DFT results

Conduction-band electrons in half-Heusler TiIrAs was studied in r2SCAN with spin–orbit coupling (remark: The undoped crystal's own electrons and holes change the coefficient by 10 μV/K or more up to 10¹⁸ per cm³ at 900 K, and the second set's often at heavier doping and lower temperature too. Those values hang on the gap, and on giving electrons and holes the same relaxation time. r2SCAN usually makes a gap too narrow. HSE06 gives these bands a gap of 1.42 eV), where its Seebeck coefficient at 600 K and a carrier concentration of 1e+18 cm⁻³ equals -688 μV K⁻¹, its Seebeck coefficient at 600 K and a carrier concentration of 1e+19 cm⁻³ equals -492 μV K⁻¹, its Seebeck coefficient at 600 K and a carrier concentration of 1e+20 cm⁻³ equals -311 μV K⁻¹ and its Seebeck coefficient at 600 K and a carrier concentration of 1e+21 cm⁻³ equals -171 μV K⁻¹.
Within r2SCAN+rVV10, Cs₂TaCl₄F₂ (space group C2/m, monoclinic) is found to have a calculated smallest valence-to-conduction band separation at the same k-point of 1.40 eV and a calculated SOC-corrected band gap of 1.32 eV.
Within r2SCAN+rVV10, a Ca₃BN₃(110)/TaON(100) stack is found to have an interface separation energy of 1.12 J/m^2, a shortest interfacial contact distance of 2.27 angstrom and an interface dipole barrier of -2.54 eV.
Sr₃Fe₂ZrO₉ (space group P3̄m1, trigonal) was studied in r2SCAN+U, where its C11 equals 289 GPa, its C12 equals 97.8 GPa, its C13 equals 96.7 GPa, its C33 equals 284 GPa, its C44 equals 92.4 GPa and its C14 equals 4.1 GPa.
Ni(ClO₄)₂ (nickel perchlorate) (space group R3̄, rhombohedral) was studied in r2SCAN+rVV10, where its C11 equals 76.5 GPa, its C12 equals 14.7 GPa, its C13 equals 12.1 GPa, its C33 equals 29.1 GPa, its C44 equals 25.1 GPa and its C14 equals 0.3 GPa.
Within r2SCAN+rVV10, C₈H₁₂BrNO₃ (space group P1, triclinic) is found to have a modulus of rigidity (G) of 6.4 GPa, a Young's modulus of 16.1 GPa, a Poisson's ratio ν of 0.27, a ρ of 1.79 g/cm^3, an incompressibility K of 11.5 GPa and a universal anisotropic index of 1.2.
Within hybrid DFT (HSE06), a (111)-oriented surface of high-pressure delta-vanadium(V) oxide (O termination above O and O, from the bulk band edges) is found to have a surface ionisation energy of 8.6 eV.
Within DFT (r2SCAN), a (011̄2)-oriented surface of TaRu₃ (space group R3̄m, rhombohedral) (2 Ru termination above TaRu and 2 Ru) is found to have a work function Φ of 4.7 eV.